With DFT-r2SCAN, we obtain for Al10 Ba3 O20 Ti1 (space group No. 12) a shear elastic modulus of 71.2 GPa, a Young's modulus of 181 GPa, a Poisson's ratio ν of 0.27, a mass per unit volume of 4.14 g/cm^3, a hydrostatic bulk modulus of 133 GPa and a universal anisotropy index A^U of 0.22.
With DFT-r2SCAN, we obtain for Sc3AlSi2 (space group Immm) a Sc 3d contribution to N(EF) in states per eV per Sc atom of 0.87, an Al 3p contribution to N(EF) in states per eV per Al atom of 0.15 and a Si 3p contribution to N(EF) in states per eV per Si atom of 0.12.
With WC, we obtain for Zr4AlC2As (space group P-6m2) a N(E) within ~0.2 eV of EF of 0.500 states/eV per atom.
Calculations on TiNbSnN (space group P-6m2) with DFT-r2SCAN yield a titanium electric field gradient (Vzz) of 1.25 ×10²¹ V/m², an asymmetry parameter of the electric field gradient at Ti of 0.00, a magnitude of the Ti quadrupole coupling constant of 7.48 MHz, a highest ν_NQR(Ti) of 1.60 MHz, a niobium electric field gradient (Vzz) of 1.61 ×10²¹ V/m² and an asymmetry parameter of the electric field gradient at Nb of 0.00.
With r2SCAN + spin-orbit coupling, we obtain for conduction-band electrons in Mo2 Ru1 Se4 (space group No. 2) (remark: The undoped crystal's own electrons and holes change the coefficient by 10 μV/K or more up to 10¹⁸ per cm³ at 600 K and up to 10¹⁹ at 900 K, and the second set's often at heavier doping and lower temperature too. Those values hang on the gap, and on giving electrons and holes the same relaxation time. r2SCAN usually makes a gap too narrow. HSE06 gives these bands a gap of 0.85 eV) a peak relaxation-time-normalized power factor at 300 K with S at least 100 μV K⁻¹ in absolute value of 6.6 ×10¹⁰ W/(m K² s).
With PET-OMAD-S (machine-learned potential), we obtain for N1 Sc1 Sn1 Zr1 (space group No. 164) a C44 of 72.44 GPa, a Poisson's ratio (Voigt–Reuss–Hill average) of 0.269, a polycrystalline P-wave velocity of 5.598 km/s, a vt (polycrystal) of 3.149 km/s and a θD from elastic constants of 408.6 K.
With DFT-PBEsol, we obtain for Ba1 Pb4 Sr1 Te6 (space group No. 12) a lowest zone-center optical phonon frequency (negative if imaginary) of 33.10 cm-1.
With r2SCAN with HSE06 band edges, we obtain for a K dopant on a Ba site in double perovskite Ba2MgWO6 (remark: further charges may be stable) a number of unpaired electrons (q = 0) of 1 and a number of unpaired electrons (q = -1) of 0.00.
With a hydrogen-like model (on r2SCAN's band mass), we obtain for an As dopant on a Se site in Al5 Cu1 Se8 (space group No. 216) (remark: a hydrogen-like estimate) a deepest defect energy level (above the VBM or below the CBM, whichever is closer) of 0.08 eV and a dopant acceptor ionisation energy from the valence-band edge of 0.08 eV.
With DFT-r2SCAN, we obtain for Al9 Pt3 Y2 (space group No. 15) a second-order elastic constant C46 of 3.1 GPa.
With r2SCAN shifted to the HSE06 gap, we obtain for FrRbAu2 (space group Amm2) a refractive index extrapolated to infinite wavelength of 3.53, an optical permittivity ε_opt of 12.5, an index of refraction at 589 nm of 2.55, a double refraction at long wavelengths of 1.176, a double refraction for 589 nm light of 0.298 and a direct optical absorption onset E_onset at 1 μm⁻¹ of 0.24 eV.
Calculations on 1L-MoxW1−xS2 (x = 0.25)/1L-WSe2 with r2SCAN+rVV10 yield an interlayer binding energy of 17.7 meV Å⁻², an interface spacing of 3.50 Å and an interface dipole barrier of 0.0200 eV.